Calculated properties

| compound | symmetry | functional | result |
|---|---|---|---|
| InAl2N3 | Cc | SevenNet-l3i5 (machine-learned potential) | unit cell volume 292.4 Å³; number of atoms in the cell 24; volume per atom 12.18 Å³ |
| BiPb | R-3m | PET-OMAD-S (machine-learned potential) | unit cell volume (hexagonal axes) 196.5 Å³; number of formula units Z 3 |
| Zr3MoN6 | Pna2_1 | DFT (r2SCAN) | unit cell volume 534.0 Å³; number of atoms in the cell 40 |
| arsenic nitride | C2/m | rev-vdW-DF2 | unit cell volume (8 atoms) 189.3 Å³ |
| YTiN | P4/nmm | hybrid DFT (HSE06) | unit cell volume (6 atoms) 95.57 Å³ |
| HgCoS2 | P6_3/mmc | DFT (r2SCAN) | unit cell volume 146.9 Å³; number of formula units Z 2 |
| half-Heusler ScPtSb | F-43m | r²SCAN+rVV10 | unit cell volume 253.7 Å³; number of atoms in the cell 12 |
| HfVAl2Sb2 | F222 | DFT-LDA | unit cell volume (24 atoms) 435.3 Å³ |
| ordered K0.5Rb1.5BrClF2 | Amm2 | DFT (r2SCAN) | unit cell volume 602.7 Å³; number of atoms in the cell 24 |
| MgGaSiN3 | Cc | DFT (r2SCAN) | unit cell volume (24 atoms) 260.7 Å³; volume per atom 10.86 Å³ |
| Cu2RuWO6 | P-1 | DFT (r2SCAN) | unit cell volume 869.6 Å³; number of atoms in the cell 80 |
| K2CuCr2O8·2H2O | P-1 | r²SCAN+U | unit cell volume 230.7 Å³; number of formula units Z 1 |